Formula  Space group  Case  Functional  Remark  Result
Ba5Bi2OTe  P4/mmm  mobile electrons  r²SCAN with spin–orbit coupling  The undoped crystal's own electrons and holes change the coefficient by 10 μV/K or more up to 10¹⁹ per cm³ at 600 K and up to 10¹⁹ at 900 K, and the second set's often at heavier doping and lower temperature too. Those values, of which some even have their sign reversed, hang on the gap, and on giving electrons and holes the same relaxation time. r2SCAN usually makes a gap too narrow  Seebeck coefficient at 300 K (doping 1e+18 per cm³) -322 μV/K; Seebeck coefficient at 300 K (doping 1e+19 per cm³) -150 μV/K; Seebeck coefficient at 300 K (doping 1e+20 per cm³) -53 μV/K; Seebeck coefficient at 300 K (doping 1e+21 per cm³) -39 μV/K
Ba3SrCa2W2O12  P1  mobile electrons  r²SCAN with spin–orbit coupling  -  Seebeck coefficient at 300 K (doping 1e+18 per cm³) -600 μV/K; Seebeck coefficient at 300 K (doping 1e+19 per cm³) -404 μV/K; Seebeck coefficient at 300 K (doping 1e+20 per cm³) -219 μV/K; Seebeck coefficient at 300 K (doping 1e+21 per cm³) -74 μV/K
Cs2SnI6  Fm-3m  holes  HSE06 with spin–orbit coupling  -  Seebeck coefficient at 300 K (doping 1e+18 per cm³) 529 μV/K; Seebeck coefficient at 300 K (doping 1e+19 per cm³) 333 μV/K; Seebeck coefficient at 300 K (doping 1e+20 per cm³) 155 μV/K; Seebeck coefficient at 300 K (doping 1e+21 per cm³) 67 μV/K
GaTaF6  Fm-3m  hole-type charge carriers  r²SCAN with spin–orbit coupling  -  Seebeck coefficient at 300 K (doping 1e+18 per cm³) 623 μV/K; Seebeck coefficient at 300 K (doping 1e+19 per cm³) 425 μV/K; Seebeck coefficient at 300 K (doping 1e+20 per cm³) 234 μV/K; Seebeck coefficient at 300 K (doping 1e+21 per cm³) 84 μV/K
Ag2AlBSe4  I-4  holes  r²SCAN with spin–orbit coupling  -  Seebeck coefficient at 300 K (doping 1e+18 per cm³) 630 μV/K; Seebeck coefficient at 300 K (doping 1e+19 per cm³) 434 μV/K; Seebeck coefficient at 300 K (doping 1e+20 per cm³) 249 μV/K; Seebeck coefficient at 300 K (doping 1e+21 per cm³) 108 μV/K
WC-type NbN  P-6m2  holes  HSE06 with spin–orbit coupling  -  Seebeck coefficient at 300 K (doping 1e+18 per cm³) 6 μV/K; Seebeck coefficient at 300 K (doping 1e+19 per cm³) 8 μV/K; Seebeck coefficient at 300 K (doping 1e+20 per cm³) 23 μV/K; Seebeck coefficient at 300 K (doping 1e+21 per cm³) 37 μV/K
GeP2S6  R3  hole-type charge carriers  HSE06 with spin–orbit coupling  -  Seebeck coefficient at 300 K (doping 1e+18 per cm³) 745 μV/K; Seebeck coefficient at 300 K (doping 1e+19 per cm³) 547 μV/K; Seebeck coefficient at 300 K (doping 1e+20 per cm³) 349 μV/K; Seebeck coefficient at 300 K (doping 1e+21 per cm³) 153 μV/K
Mg8ZnN6  P6_3/mcm  mobile electrons  HSE06 with spin–orbit coupling  -  Seebeck coefficient at 300 K (doping 1e+18 per cm³) -289 μV/K; Seebeck coefficient at 300 K (doping 1e+19 per cm³) -117 μV/K; Seebeck coefficient at 300 K (doping 1e+20 per cm³) -30 μV/K
colquiriite-type LiSrAlF6  -  mobile electrons  r²SCAN with spin–orbit coupling  -  Seebeck coefficient at 300 K (doping 1e+18 per cm³) -422 μV/K; Seebeck coefficient at 300 K (doping 1e+19 per cm³) -229 μV/K; Seebeck coefficient at 300 K (doping 1e+20 per cm³) -77 μV/K
LiSmCu2P2  P-3m1  hole-type charge carriers  hybrid DFT (HSE06)  -  Seebeck coefficient at 300 K (doping 1e+18 per cm³) -9 μV/K; Seebeck coefficient at 300 K (doping 1e+19 per cm³) -8 μV/K; Seebeck coefficient at 300 K (doping 1e+20 per cm³) -6 μV/K; Seebeck coefficient at 300 K (doping 1e+21 per cm³) 23 μV/K
BaRh2Si9  C2/c  hole-type charge carriers  HSE06 with spin–orbit coupling  -  Seebeck coefficient at 300 K (doping 1e+18 per cm³) 495 μV/K; Seebeck coefficient at 300 K (doping 1e+19 per cm³) 307 μV/K; Seebeck coefficient at 300 K (doping 1e+20 per cm³) 159 μV/K; Seebeck coefficient at 300 K (doping 1e+21 per cm³) 51 μV/K
Ca6GaN5  P6_3/mcm  mobile electrons  r²SCAN with spin–orbit coupling  The undoped crystal's own electrons and holes change the coefficient by 10 μV/K or more up to 10¹⁸ per cm³ at 900 K, and the second set's often at heavier doping and lower temperature too. Those values hang on the gap, and on giving electrons and holes the same relaxation time. r2SCAN usually makes a gap too narrow  Seebeck coefficient at 300 K (doping 1e+18 per cm³) -372 μV/K; Seebeck coefficient at 300 K (doping 1e+19 per cm³) -185 μV/K; Seebeck coefficient at 300 K (doping 1e+20 per cm³) -57 μV/K
ZnIn2Te4  P-42m  hole-type charge carriers  HSE06 with spin–orbit coupling  -  Seebeck coefficient at 300 K (doping 1e+18 per cm³) 365 μV/K; Seebeck coefficient at 300 K (doping 1e+19 per cm³) 195 μV/K; Seebeck coefficient at 300 K (doping 1e+20 per cm³) 105 μV/K; Seebeck coefficient at 300 K (doping 1e+21 per cm³) 39 μV/K
Tb2O2S  P-3m1  hole-type charge carriers  r²SCAN with spin–orbit coupling  -  Seebeck coefficient at 300 K (doping 1e+18 per cm³) 562 μV/K; Seebeck coefficient at 300 K (doping 1e+19 per cm³) 366 μV/K; Seebeck coefficient at 300 K (doping 1e+20 per cm³) 190 μV/K; Seebeck coefficient at 300 K (doping 1e+21 per cm³) 67 μV/K
MgCdSeS  P3m1  mobile electrons  HSE06 with spin–orbit coupling  -  Seebeck coefficient at 300 K (doping 1e+18 per cm³) -280 μV/K; Seebeck coefficient at 300 K (doping 1e+19 per cm³) -111 μV/K; Seebeck coefficient at 300 K (doping 1e+20 per cm³) -29 μV/K
CaAgInF6  P4_2nm  hole-type charge carriers  HSE06 with spin–orbit coupling  -  Seebeck coefficient at 300 K (doping 1e+18 per cm³) 807 μV/K; Seebeck coefficient at 300 K (doping 1e+19 per cm³) 608 μV/K; Seebeck coefficient at 300 K (doping 1e+20 per cm³) 409 μV/K; Seebeck coefficient at 300 K (doping 1e+21 per cm³) 205 μV/K
GaRhF6  R-3  electrons  r²SCAN with spin–orbit coupling  -  Seebeck coefficient at 300 K (doping 1e+18 per cm³) -722 μV/K; Seebeck coefficient at 300 K (doping 1e+19 per cm³) -524 μV/K; Seebeck coefficient at 300 K (doping 1e+20 per cm³) -327 μV/K; Seebeck coefficient at 300 K (doping 1e+21 per cm³) -144 μV/K
SrSnP  P4/nmm  hole-type charge carriers  r²SCAN with spin–orbit coupling  The undoped crystal's own electrons and holes change the coefficient by 10 μV/K or more up to 10²¹ per cm³ at 300 K, up to 10²¹ at 600 K and up to 10²¹ at 900 K, and the second set's often at heavier doping and lower temperature too. Those values, of which some even have their sign reversed, hang on the overlap, and on giving electrons and holes the same relaxation time. r2SCAN can close a real gap. HSE06 gives these bands no gap  Seebeck coefficient at 300 K (doping 1e+20 per cm³) -3 μV/K; Seebeck coefficient at 300 K (doping 1e+21 per cm³) -5 μV/K
Li5NbO5  C2/c  mobile electrons  r²SCAN with spin–orbit coupling  -  Seebeck coefficient at 300 K (doping 1e+18 per cm³) -487 μV/K; Seebeck coefficient at 300 K (doping 1e+19 per cm³) -291 μV/K; Seebeck coefficient at 300 K (doping 1e+20 per cm³) -121 μV/K; Seebeck coefficient at 300 K (doping 1e+21 per cm³) -51 μV/K
Cu2HgSiTe3Se  Cm  holes  r²SCAN with spin–orbit coupling  The undoped crystal's own electrons and holes change the coefficient by 10 μV/K or more up to 10¹⁸ per cm³ at 300 K, up to 10¹⁹ at 600 K and up to 10²⁰ at 900 K, and the second set's often at heavier doping and lower temperature too. Those values, of which some even have their sign reversed, hang on the gap, and on giving electrons and holes the same relaxation time. r2SCAN usually makes a gap too narrow. HSE06 gives these bands a gap of 0.59 eV  Seebeck coefficient at 300 K (doping 1e+18 per cm³) 82 μV/K; Seebeck coefficient at 300 K (doping 1e+19 per cm³) 185 μV/K; Seebeck coefficient at 300 K (doping 1e+20 per cm³) 90 μV/K; Seebeck coefficient at 300 K (doping 1e+21 per cm³) 43 μV/K
CuSnAsS4  Imma  electrons  r²SCAN with spin–orbit coupling  The undoped crystal's own electrons and holes change the coefficient by 10 μV/K or more up to 10¹⁹ per cm³ at 600 K and up to 10²⁰ at 900 K, and the second set's often at heavier doping and lower temperature too. Those values hang on the gap, and on giving electrons and holes the same relaxation time. r2SCAN usually makes a gap too narrow. HSE06 gives these bands a gap of 0.66 eV  Seebeck coefficient at 300 K (doping 1e+18 per cm³) -374 μV/K; Seebeck coefficient at 300 K (doping 1e+19 per cm³) -216 μV/K; Seebeck coefficient at 300 K (doping 1e+20 per cm³) -116 μV/K; Seebeck coefficient at 300 K (doping 1e+21 per cm³) -22 μV/K
NaCd4P3  R-3m  mobile electrons  r²SCAN with spin–orbit coupling  The undoped crystal's own electrons and holes change the coefficient by 10 μV/K or more up to 10¹⁸ per cm³ at 600 K and up to 10¹⁸ at 900 K, and the second set's often at heavier doping and lower temperature too. Those values hang on the gap, and on giving electrons and holes the same relaxation time. r2SCAN usually makes a gap too narrow. HSE06 gives these bands a gap of 0.65 eV  Seebeck coefficient at 300 K (doping 1e+18 per cm³) -186 μV/K; Seebeck coefficient at 300 K (doping 1e+19 per cm³) -70 μV/K; Seebeck coefficient at 300 K (doping 1e+20 per cm³) -35 μV/K
Sb2S3  C2/m  mobile electrons  HSE06 with spin–orbit coupling  -  Seebeck coefficient at 300 K (doping 1e+18 per cm³) -366 μV/K; Seebeck coefficient at 300 K (doping 1e+19 per cm³) -194 μV/K; Seebeck coefficient at 300 K (doping 1e+20 per cm³) -96 μV/K; Seebeck coefficient at 300 K (doping 1e+21 per cm³) -22 μV/K
Cs2HgO2  I4/mmm  mobile electrons  r²SCAN with spin–orbit coupling  -  Seebeck coefficient at 300 K (doping 1e+18 per cm³) -630 μV/K; Seebeck coefficient at 300 K (doping 1e+19 per cm³) -432 μV/K; Seebeck coefficient at 300 K (doping 1e+20 per cm³) -242 μV/K; Seebeck coefficient at 300 K (doping 1e+21 per cm³) -101 μV/K